According to MACE-MPA-0 (machine-learned potential), 3C-SiC in F-43m has a unit cell volume (8 atoms) of 84.40 Å³.
According to HISS+SOC, indium aluminum antimonide (In3Al4Sb7) in R3m has a conventional cell volume (hexagonal axes, 42 atoms) of 1311 Å³.
According to r²SCAN+rVV10, IrSb in P63/mmc has a cell volume of 77.40 Å³, a number of formula units Z of 2 and a volume per atom of 19.35 Å³.
According to EAM (force field), bcc Al has a unit cell volume (2 atoms) of 33.87 Å³ and a volume per atom of 16.93 Å³.
According to revTPSS, B3 AlSb has a cell volume (Z = 4) of 236.1 Å³ and a volume per atom of 29.51 Å³.
At the DFT-r2SCAN level, barium tungsten oxide (Ba3WO6) in P21/c shows a unit cell volume of 339.2 Å³, a number of formula units Z of 2 and a volume per atom of 16.96 Å³.
At the DFT-PBEsol level, MnCr3Co in I4mm shows a unit cell volume (Z = 2) of 109.6 Å³.
According to RPBE, rubidium copper titanium sulfide (Rb2Cu2TiS4) in P42/mcm has a cell volume (18 atoms) of 456.1 Å³.